Simulation summary

crystal, symmetry, method, volume of the conventional unit cell (Z = 1) [Å³], volume per atom [Å³]
trigonal MnNiSbAs, P3m1, r²SCAN, 69.84, 17.46